First-principles data

Within HSE06+SOC, holes in Tl3VS4 (I-43m) is found to have a Seebeck coefficient at 300 K (doping 1e+18 per cm³) of 740 μV/K, a Seebeck coefficient at 300 K (doping 1e+19 per cm³) of 542 μV/K, a Seebeck coefficient at 300 K (doping 1e+20 per cm³) of 345 μV/K and a Seebeck coefficient at 300 K (doping 1e+21 per cm³) of 160 μV/K.
Eu2Be2SiO7 (P-42_1m, tetragonal) was studied in DFT (r2SCAN), where its effective density of valence states at 300 K equals 6.4e+19 per cm³, its distance to the next valence band of its spin equals 0.15 eV and its distance to the valence top of the other spin equals 0.67 eV.